When Ce₃PdIn₁₁ (P4/mmm, no. 123) is calculated with DFT-r2SCAN, the cohesive energy of the solid is 3.38 eV/atom and the theoretical density is 7.88 g cm⁻³.
When Tl3LaNp2S6 (C2/m) is calculated with r2SCAN+rVV10, the cohesive energy of the solid is 4.87 eV/atom, the theoretical density is 7.10 g cm⁻³ and the formation energy with SOC is -1.505 eV/atom.